Formula & Symmetry & Theory & Result \\
\hline
C$_{5}$H$_{7}$Cl$_{2}$NO$_{2}$ & P2$_{1}$/c & r2SCAN+rVV10 & valence-band hole effective mass at an angle of 12° to a 3.1 m₀; effective hole mass along a direction tilted 12° from the normal to the a–b plane 9.1 m₀; hole effective mass along b 18 m₀ \\
AgBiPtS$_{3}$ & P2$_{1}$2$_{1}$2$_{1}$ & r²SCAN & hole effective mass along b 0.87 m₀; m*$_{h}$,∥c 1.1 m₀; hole mass along the a-axis 4.3 m₀ \\
Tl$_{2}$AmP$_{4}$O$_{12}$ & I$\bar{4}$ & r²SCAN & m*$_{h}$,∥c 50 m₀ \\
Ba$_{3}$GeO$_{5}$ & R3m & r²SCAN & in-plane (ab) hole effective mass 4.8 m₀ \\
NbVO$_{4}$ & I4$_{1}$/a & r2SCAN+U & in-plane (ab) hole effective mass 1.8 m₀; m*$_{h}$,∥c 4.5 m₀ \\
Ba$_{2}$CaO$_{2}$I$_{2}$ & I4/mmm & r2SCAN+rVV10 & in-plane (ab) hole effective mass 1.1 m₀; m*$_{h}$,∥c 12 m₀ \\
MgBr$_{2}$·2H$_{2}$O & C2/m & r2SCAN+rVV10 & m*$_{h}$ (12° off [10$\bar{1}$]) 0.80 m₀; m*$_{h}$ (25° off [101]) 1.5 m₀ \\
RbAsF$_{6}$ & R$\bar{3}$m & r²SCAN & in-plane (ab) hole effective mass 8.9 m₀; m*$_{h}$,∥c 6.3 m₀ \\
M-type LuTaO$_{4}$ & - & r²SCAN & hole effective mass at 23° from the a* axis 1.2 m₀; hole effective mass at 23° from the c axis 3.6 m₀; hole effective mass along b 6.2 m₀ \\
KTa3O6(TeO3)2 & Pbcm & r²SCAN & hole mass along the a-axis 2.4 m₀; hole effective mass along b 13 m₀ \\
Ba3PbSn2O9 & P-3m1 & r²SCAN & in-plane (ab) hole effective mass 2.0 m₀; m*$_{h}$,∥c 2.1 m₀ \\
Li$_{8}$PbO$_{6}$ & R$\bar{3}$ & r²SCAN & in-plane (ab) hole effective mass 2.0 m₀; m*$_{h}$,∥c 5.1 m₀ \\